Calculated properties

## K<sub>2</sub>Sn<sub>2</sub>SbAs [No. 26]
HSE06 with spin-orbit coupling results
band gap with spin-orbit coupling in HSE06: 0.61 eV
spin splitting at the valence edge in HSE06: 99 meV
share of the valence edge's spins on one axis in HSE06: 61 %
spin splitting at the conduction edge in HSE06: 29 meV

## Cs<sub>2</sub>CdIBr<sub>3</sub> [No. 11]
HSE06 with spin-orbit coupling results
band gap with spin-orbit coupling in HSE06: 4.16 eV
spin splitting at the valence edge in HSE06: 0.000 meV
Rashba coefficient of the valence edge in HSE06: 0.00 eV Å
spin splitting at the conduction edge in HSE06: 0.000 meV
Rashba coefficient of the conduction edge in HSE06: 0.00 eV Å
valley splitting of the valence edge in HSE06: 0.000 meV

## Pt<sub>7</sub>Sn<sub>3</sub>Se<sub>12</sub> [No. 156]
HSE06 with spin-orbit coupling results
band gap with spin-orbit coupling in HSE06: 1.10 eV
spin splitting at the valence edge in HSE06: 79 meV
spin splitting at the conduction edge in HSE06: 32 meV
valley splitting of the valence edge in HSE06: 79 meV
excess of the least direct gap over the band gap with spin-orbit coupling in HSE06: 0.16 eV

## LiTlHPO<sub>3</sub> [No. 5]
HSE06 with spin-orbit coupling results
band gap with spin-orbit coupling in HSE06: 4.79 eV
spin splitting at the valence edge in HSE06: 1 meV
spin splitting at the conduction edge in HSE06: 269 meV
valley splitting of the valence edge in HSE06: 1 meV
excess of the least direct gap over the band gap with spin-orbit coupling in HSE06: 0.15 eV

## ordered Sn<sub>0.5</sub>Ge<sub>0.5</sub>S [No. 8]
HSE06 with spin-orbit coupling results
band gap with spin-orbit coupling in HSE06: 1.58 eV
spin splitting at the valence edge in HSE06: 27 meV
spin splitting at the conduction edge in HSE06: 1 meV
Rashba coefficient of the conduction edge in HSE06: 0.07 eV Å
share of the conduction edge's spins on one axis in HSE06: 55 %
overall share of the conduction edge's spins on one axis in HSE06: 54 %